[r2SCAN with HSE06 band edges] parawollastonite (CaSiO3), Si_{i}: emission bandwidth at room temperature for electron capture by a center of charge +4 = 0.80 eV
[r2SCAN] ZnSiAsP [I212121, no. 24]: most intense Raman peak = 327 cm^-1, area fraction of the most intense Raman line in per cent = 26, scattering efficiency of the strongest Raman line = 730 ×10⁻⁹ per cm per sr, total Raman scattering efficiency = 2800 ×10⁻⁹ per cm per sr, mean ε∞ = 10.18
[r2SCAN] GaCdPS [P3m1, no. 156]: crystal density = 4.53 g/cc, energy above the lowest-energy combination of other phases = 41 meV/atom, energy of cohesion = 3.18 eV atom⁻¹
[r2SCAN] Pb2CO3Br2 [P4/mbm, no. 127]: NN C–O separation = 1.28 Å, NN Pb–O separation = 2.37 Å, NN Pb–Br separation = 3.14 Å
[r2SCAN+U] V2OF5 [P1]: ⟨V_Bader⟩(V) = 7.3 Å3, ⟨V_Bader⟩(O) = 14.8 Å3, ⟨V_Bader⟩(F) = 14.0 Å3
[r2SCAN] HfScSi2 [Amm2, no. 38]: E_f = -0.85 eV atom⁻¹
[r2SCAN] UO3 [Pnma, no. 62], (010) surface: surface energy σ = 0.44 J/m²
[r2SCAN] NiMgLa2Ca [P4/mmm, no. 123]: average net Bader charge per Ca atom = 0.90 e, average net Bader charge per La atom = 0.56 e, average net Bader charge per Mg atom = 0.69 e, average net Bader charge per Ni atom = -2.58 e
[r2SCAN+rVV10] Zr0.54Ba0.46O1.54 glass (remark: a learned potential made the glass): mass per unit volume = 5.345 g/cc, elastic modulus (E) = 70.873 GPa, mean cation coordination number = 6.419, mean bond distance = 2.437 Å, formation energy per atom (E_form) = -3.462 eV atom⁻¹
[HSE12] Ni5Pt7 [Pmm2, no. 25], -1% biaxial strain in the (010) plane: density of electronic states g(E) within roughly 0.4 eV on either side of the Fermi level = 0.300 states/eV per atom, spin polarization near EF = -7.65 %, largest on-site spin moment = 1.421 Bohr magnetons
[r2SCAN with HSE06 band edges] Li6HoB3O9 [P21/c, no. 14], Ho_{Li}, site 4e at 0.43 0.0 0.32, in the growth that favours it most (remark: further charges may be stable): energy of formation for net charge +2 with the electron chemical potential at the VBM = -5.47 eV, energy of formation for net charge 0 with the electron chemical potential at the VBM = 4.69 eV, energy of formation for net charge -1 with the electron chemical potential at the VBM = 10.64 eV, energy of formation for net charge -2 with the electron chemical potential at the VBM = 16.50 eV
[r2SCAN+rVV10] Sr2Sb2Te [I4/mmm, no. 139]: colour parameter L* = 73, CIELAB a* (+ red, − green) = 10, CIELAB yellow-blue coordinate b* = 34, C* (CIELAB color) = 36
[r2SCAN] ZnHfO3 [R-3c]: rate of change of the band gap with pressure = 22.7 meV/GPa, calculated slope of Eg versus the natural logarithm of volume = -4.48 eV, calculated hydrostatic deformation potential of the lowest direct gap (dE/d ln V) = -4.25 eV, K = 197 GPa
[r2SCAN+rVV10] ordered Ba3As0.5P1.5 [R3, no. 146]: P 3p orbital occupancy per atom = 5.0, occupied P 3p band center relative to the valence band maximum = -0.63 eV
[r2SCAN] Ga6Ru [Cmcm, no. 63]: 4d-projected local density of states at the Fermi level per eV per ruthenium atom = 0.31, 4s-projected local density of states at the Fermi level per eV per gallium atom = 0.066, 4p-projected local density of states at the Fermi level per eV per gallium atom = 0.12
[r2SCAN+SOC] ScCuSrTe2S [Cmcm, no. 63] (remark: The undoped crystal's own electrons and holes change the coefficient by 10 μV/K or more up to 10¹⁸ per cm³ at 600 K and up to 10¹⁹ at 900 K, and the second set's often at heavier doping and lower temperature too. Those values hang on the gap, and on giving electrons and holes the same relaxation time. r2SCAN usually makes a gap too narrow. HSE06 gives these bands a gap of 0.90 eV): intrinsic Seebeck coefficient at room temperature = 98 μV/K, intrinsic Seebeck coefficient at 600 K = 31 μV/K, intrinsic Seebeck coefficient at 900 K = 15 μV/K
[r2SCAN] Fe14CoNi [I4/mmm], +1% biaxial strain in the (001) plane: density of electronic states g(E) within roughly 0.4 eV on either side of the Fermi level = 0.533 states/eV per atom, spin polarization near EF = -41.76 %, largest on-site spin moment = 2.724 Bohr magnetons
[HSE06] RuNb2 [P-3m1, no. 164], (10-10) surface, 3.9 Å film: density of electronic states g(E) within roughly 0.2 eV on either side of the Fermi level = 0.927 states/eV per atom
[r2SCAN] IrKCsF6 [P312, no. 149]: width of the fully spin-polarized energy window below the VBM = 0.29 eV, absolute difference between majority- and minority-spin CBM energies = 2.73 eV
[phonons alone in r2SCAN, at 300 K] Ti2InP [P63/mmc], spin-orbit: if heavy: phonon contribution to the electrical resistivity at room temperature = 33.79 μΩ cm, r2SCAN electron mean free path at room temperature, including any spin-orbit correction = 9.6 nm
[HSE06+SOC] Al2InN3 [Cmc21, no. 36], conduction electrons: Seebeck coefficient at 900 K and a carrier concentration of 1e+18 cm⁻³ = -476 μV/K, Seebeck coefficient at 900 K and a carrier concentration of 1e+19 cm⁻³ = -281 μV/K, Seebeck coefficient at 900 K and a carrier concentration of 1e+20 cm⁻³ = -114 μV/K
[r2SCAN+SOC] MgSr2P2 [Cmc21, no. 36], p-type conduction: largest ratio of power factor to scattering time at room temperature = 8.0 ×10¹⁰ W/(m K² s), largest ratio of power factor to scattering time at 600 K = 22 ×10¹⁰ W/(m K² s), largest ratio of power factor to scattering time at 900 K = 33 ×10¹⁰ W/(m K² s)
[r2SCAN+rVV10] Fddd TiSi2(111) on top of Ia-3 La2O3(110) (remark: this method failed a lab check: work of separation): work of separation per unit area = 1.05 J/m²
[r2SCAN] La11Cu4Al9 [Cmmm]: La 5d orbital occupancy per atom = 2.3, La 5d-band center vs. EF (occupied states) = -1.93 eV, La 4f orbital occupancy per atom = 0.2, La 4f-band center vs. EF (occupied states) = -1.21 eV, Cu 3d orbital occupancy per atom = 9.6, Cu 3d-band center vs. EF (occupied states) = -3.44 eV
[HSE06+SOC] SiTe [Cmc21, no. 36]: undoped electrical conductivity over relaxation time at 600 K = 0.0015 ×10¹⁸ per Ω m s, undoped electrical conductivity over relaxation time at 900 K = 0.052 ×10¹⁸ per Ω m s
[vdW-DF2] VMo2Se2Te4 [P3m1, no. 156], -1% biaxial strain in the (0001) plane: total magnetic moment per atom = 0.12 μ_B/atom
[r2SCAN+rVV10] dehydroxylated pyrophyllite (Al2Si4O11) [P-1, no. 2]: crystal density = 2.62 g/cc, energy above the lowest-energy combination of other phases = 56 meV/atom, energy of cohesion = 6.52 eV atom⁻¹
[PBEsol] SnZn5Ca6 [Immm, no. 71], Vac_{Ca}[0] (next to 6 Ca, 2 Sn and 6 Zn), 24-atom cell: density of electronic states g(E) within roughly 0.4 eV on either side of the Fermi level = 0.611 states/eV per atom
[r2SCAN+U] CoCaO3 [P21/m, no. 11]: electron effective mass along b = 2.0 m_0, electron effective mass along a direction 15° from [100] = 18 m_0, conduction-band effective mass at 15° from the normal to the (001) plane = 40 m_0
[r2SCAN] ordered CdTe0.5Se0.5 [R3m, no. 160]: shear modulus of elasticity = 15 GPa, elastic modulus (E) = 39 GPa
[PBEsol+DMFT] Ni3Sb [P63/mmc]: maximum dynamically screened moment of a d shell in the paramagnetic state = 0.083 Bohr magnetons, instantaneous d-shell moment (maximum over sites) = 0.975 Bohr magnetons, effective mass enhancement = 1.506
[r2SCAN+rVV10] In2BiSb [P-4m2]: absorption cross section per unit volume of a small sphere in water from 400 to 700 nm = 11 μm²/μm³, absorption cross section per unit volume of a small sphere in water from 700 to 1350 nm = 3.4 μm²/μm³